Computed values

We ran r²SCAN+rVV10 on C17H12BrClN2O in P-1 and found that its electron density of states mass is 9.2 m_e, its effective density of conduction states at 300 K is 7e+20 per cm³, its distance to the next conduction band is 0.16 eV, its hole mass is 3.5 m_e, its hole density of states mass is 5.2 m_e and its effective density of valence states at 300 K is 2.9e+20 per cm³. When Pd5Co3 in P4/mmm (under biaxial strain of +1.5% in the (001) plane) is calculated with LDA, the energy relative to the unstrained cell is 4.853 meV/atom and the mean in-plane stress, positive in tension is 3.671 GPa. We ran r2SCAN on AlGaO3 in Pna2_1 (300 K) and found that its lattice thermal conductivity (a) is 3.2 W/(m K), its lattice thermal conductivity (b) is 3.0 W/(m K) and its lattice thermal conductivity (c) is 2.4 W/(m K). When ZnAu5Ca in I-4m2 is calculated with r2SCAN, the quadrupole coupling size (Zn) is 12.2 MHz and the highest NQR line (Zn) is 3.66 MHz.